DFT results

According to r2SCAN+U+rVV10, HoCoFeCl7 [P-1, triclinic] has a unit cell volume of 1038 Å³ and a number of atoms in the cell of 40.

At the LAK level, Pt3Pd5 [R-3m, rhombohedral] shows a unit cell volume (hexagonal axes, Z = 3) of 387.3 Å³ and a volume per atom of 16.14 Å³.

According to r2SCAN+U, Li2Ni3F8 [P4332, cubic] has a unit cell volume (52 atoms) of 584.0 Å³.

At the TM level, Pt2TeSe6 [P-31m] (remark: doubtful: it relaxed to a cell whose proportions differ from the given one's by over 8%) shows a unit cell volume (Z = 1) of 212.6 Å³.

At the r²SCAN level, V2C [P-3m1, trigonal] shows a unit cell volume (3 atoms) of 32.28 Å³.

According to GGA-PBEsol, LaRh2P2 [I4/mmm, tetragonal] has a unit cell volume (Z = 2) of 169.9 Å³.

At the GGA-PBE level, rock salt GaN [Fm-3m, cubic] shows a unit cell volume of 78.92 Å³ and a number of formula units Z of 4.

At the GGA-PBEsol level, CaMg5P4 [P-3m1, trigonal] shows a unit cell volume (10 atoms) of 201.7 Å³.

At the optB88-vdW level, Sr2ZrNbO6 [P4/mmm] shows a unit cell volume (Z = 1) of 140.1 Å³.

According to GGA-PBEsol, ThCr2Si2-type BaPd2As2 has a unit cell volume (Z = 2) of 207.4 Å³.

According to r²SCAN, Ca2InS2Br3 [C2/m, monoclinic] has a unit cell volume (32 atoms) of 963.5 Å³ and a volume per atom of 30.11 Å³.

According to GGA-PBEsol, PdRh [P4/mmm, tetragonal] has a unit cell volume (2 atoms) of 28.12 Å³ and a volume per atom of 14.06 Å³.

At the r2SCAN+U level, TiRu3O6 [P21/c] shows a unit cell volume (Z = 8) of 865.6 Å³.

According to GGA-PBEsol, MnAgZnIn [P4mm, tetragonal] (remark: doubtful: it relaxed to a cell whose proportions differ from the given one's by over 8%) has a unit cell volume (4 atoms) of 63.48 Å³ and a volume per atom of 15.87 Å³.

At the r²SCAN level, Y5Sn3C [P63/mcm, hexagonal] shows a unit cell volume of 456.3 Å³ and a number of formula units Z of 2.

At the r²SCAN level, W5Fe [P4/mmm, tetragonal] shows a unit cell volume of 91.51 Å³ and a number of atoms in the cell of 6.

According to AM05, LaIn [Imma] has a unit cell volume (Z = 4) of 231.0 Å³.

At the SevenNet-l3i5 (machine-learned potential) level, Al2ScLuO6 [P3m1, trigonal] shows a unit cell volume of 119.2 Å³ and a number of atoms in the cell of 10.

At the PBE+D3 level, perovskite MgGeO3 shows a unit cell volume of 192.2 Å³ and a number of formula units Z of 4.

At the PET-OMat-S (machine-learned potential) level, PuAl3 [Pm-3m, cubic] shows a unit cell volume of 77.15 Å³ and a number of atoms in the cell of 4.

At the GGA-PBEsol level, BeGeAs2 [I-42d] shows a unit cell volume of 315.4 Å³ and a number of formula units Z of 4.

According to r²SCAN, Sr2NpO5 [C2/c, monoclinic] has a unit cell volume (32 atoms) of 513.6 Å³.

At the rev-vdW-DF2 level, K5H3F2 [C2/m, monoclinic] shows a unit cell volume (20 atoms) of 403.6 Å³.

At the SevenNet-l3i5 (machine-learned potential) level, MgTaPt2 [P4/mmm, tetragonal] shows a unit cell volume of 67.01 Å³ and a number of atoms in the cell of 4.

At the r2SCAN+U level, CsMnPO3F3 [P21, monoclinic] shows a unit cell volume (36 atoms) of 570.2 Å³ and a volume per atom of 15.84 Å³.

According to GGA-PBE, BaMnSiO4 [P63, hexagonal] has a unit cell volume (Z = 2) of 221.1 Å³.

At the PBE+U level, BaSrTiSnO6 [F-43m, cubic] shows a unit cell volume (Z = 4) of 546.0 Å³.

According to r2SCAN+SOC, RaPbSe2 [R-3m, rhombohedral] has a unit cell volume (hexagonal axes, Z = 3) of 414.1 Å³.

At the GGA-PBEsol level, Ca2Au2Ga3Al [Cm] shows a unit cell volume (16 atoms) of 310.1 Å³ and a volume per atom of 19.38 Å³.

According to HSE, Hg2IrCu3 [R-3m, rhombohedral] has a unit cell volume (hexagonal axes, Z = 3) of 278.2 Å³ and a volume per atom of 15.46 Å³.

According to PBE0, LuGaO3 [P63cm, hexagonal] has a unit cell volume of 356.1 Å³ and a number of formula units Z of 6.

According to r²SCAN, Mn2SnO6 [P42/mnm] has a unit cell volume (18 atoms) of 182.5 Å³.